Simulation summary

* MgAl2SiN4 [I-42m], Sc on Mg's site: r²SCAN with HSE06 band edges (remark: further charges may be stable) emission FWHM at 300 K for hole capture in charge state 0 0.60 eV
* Sr4MnTiO8 [Cmmm, #65]: r²SCAN+U and HSE06 maximum polar-mode LO frequency ω_LO 750 cm^-1
* ZrMnCu4 [F-43m, #216]: r2SCAN meta-GGA site-resolved magnetic moment (Zr) -0.17 μ_B, site-resolved magnetic moment (Mn) 4.09 μ_B
* Ag3AuO2 [R-3m]: r2SCAN meta-GGA mean Ag on-site force constant 120 N/m, mean Au on-site force constant 203 N/m, mean O on-site force constant 225 N/m
* 3C-Ag(100)/hexagonal molybdenum mononitride (10-10) interface: r²SCAN+rVV10 separation work 2.05 J m-2, minimum atom–atom distance between film and substrate 2.16 Å, ΔΦ (Ag relative to MoN) -0.114 eV
* Ag2HgSnS2Se2 [Fmm2, #42]: DFT (PBEsol) formation energy -0.22 eV per atom
* RbBe2F5 [C2, #5], 300 K: r2SCAN meta-GGA C_V 2.16 MJ/(m³ K)
* La2Cu4Zn3Ga [P-4m2, #115]: r2SCAN meta-GGA 3d-projected electron count per Zn site in the occupied bands 10, occupied Zn 3d band centre relative to E_F -7.39 eV, 4s-projected electron count per Ga site in the occupied bands 1.3, occupied Ga 4s band centre relative to E_F -6.29 eV, 4p-projected electron count per Ga site in the occupied bands 2.7, occupied Ga 4p band centre relative to E_F -2.43 eV
* C7H8N4S [P21, #4], pressurized to 1 GPa: HSE06+D3 theoretical minimum direct band gap 3.826 eV, hole eff. mass (directional harmonic avg.) 3.187 m₀
* Li2YReN4 [C2, #5]: r2SCAN meta-GGA energy offset between the first and second valence bands 0.05 eV
* Pb4SnS2Se3 [R3m, #160]: r2SCAN meta-GGA volume 27.9 Å³/atom
* Li2HfO3 [C2/c, #15]: r2SCAN meta-GGA band gap E_g neglecting spin-orbit coupling (r2SCAN) 4.93 eV